First-principles data

Compound	Symmetry	Theory	Mean E_vac for a set of vacancies [eV]
rhombohedral GaMn	R-3m, rhombohedral	r2SCAN	0.82
Zr6Pd7Al16	Fm-3m	r2SCAN	1.66